- Sc2TaRh5B2 in #127: r2SCAN meta-GGA product of resistivity and electron mean free path along the least favourable axis 58.3 ×10⁻¹⁶ Ω m²